Calculated properties

La2RhAg in R-3m, #166 was studied in DFT (r2SCAN), where its formation enthalpy equals -0.50 eV/atom.
Sn2GeSeTe2 in P3m1, #156 was studied in DFT (r2SCAN), where its formation enthalpy equals -0.22 eV/atom.
HfRh4 in I4/m was studied in DFT (r2SCAN), where its formation enthalpy equals -0.53 eV/atom.
Sc4SnSiS2 in I-4m2, #119 was studied in SevenNet-0 (machine-learned potential), where its formation enthalpy equals -1.24 eV/atom.
Ga2AlB2P5 in R3m (R3m order with 29% unlike pairs) was studied in DFT (r2SCAN), where its formation enthalpy equals -0.29 eV/atom.
BaSrMgTeO6 in Cm, #8 was studied in DFT (PBEsol), where its formation enthalpy equals -2.38 eV/atom.
Within optB88-vdW, C6H12N2O4Sn in C2/c (remark: doubtful: it includes the strain energy of another functional's geometry) is found to have a formation enthalpy of -0.51 eV/atom.
Rb3NaZn2F9 in P-3m1, #164 was studied in DFT (r2SCAN), where its formation enthalpy equals -2.71 eV/atom.
Within DFT (r2SCAN), Mn3SiC in Cmcm is found to have a formation enthalpy of -0.23 eV/atom.
Mg4V2O9 in P-3c1, #165 was studied in DFT (r2SCAN), where its formation enthalpy equals -2.79 eV/atom.
Within hybrid DFT (HSE06), Hf3Se4Te2 in P-3m1, #164 (remark: doubtful: it includes the strain energy of another functional's geometry) is found to have a formation enthalpy of -1.34 eV/atom.
Ru4CuAl5 in P4/m, #83 was studied in DFT (r2SCAN), where its formation enthalpy equals -0.73 eV/atom.
GaMo4S8 in F-43m was studied in DFT (PBEsol), where its formation enthalpy equals -0.87 eV/atom.
barium metasilicate (BaSiO3) in C2/c, #15 was studied in DFT (r2SCAN), where its formation enthalpy equals -3.24 eV/atom. Measurements on BaSiO3 (P212121) find a formation enthalpy of -1623.6 kJ/mol (298 K).
Pb3LaSe4 in Cmmm, #65 was studied in hybrid DFT (HSE06) (remark: doubtful: it includes the strain energy of another functional's geometry), where its formation enthalpy equals -0.98 eV/atom.
Within r2SCAN+U, Ba2HoCu3O6 in P4/mmm, #123 is found to have a formation enthalpy of -2.21 eV/atom.
LaGeO2Br in I4mm, #107 was studied in SevenNet-l3i5+D3(BJ) (machine-learned potential), where its formation enthalpy equals -2.27 eV/atom.
Tl3AgMn2Cl8 in P-3m1, #164 was studied in r2SCAN+U+rVV10, where its formation enthalpy equals -1.22 eV/atom.
Within DFT (r2SCAN), CaAl2HfO6 in Pmn21, #31 is found to have a formation enthalpy of -3.44 eV/atom.
Within DFT (r2SCAN), CaMg2Se3 in P-3m1, #164 is found to have a formation enthalpy of -1.73 eV/atom.
LiFe2Br6 in C2/c, #15 was studied in r2SCAN+U+rVV10, where its formation enthalpy equals -0.88 eV/atom.
C5H5AgO4 in P21, #4 was studied in r2SCAN+rVV10, where its formation enthalpy equals -0.54 eV/atom.
Cr2SiBi in P-6m2, #187 was studied in r2SCAN+rVV10, where its formation enthalpy equals 0.19 eV/atom.
Within DFT (r2SCAN), K3Li2GaF9 in P-3m1, #164 is found to have a formation enthalpy of -2.88 eV/atom.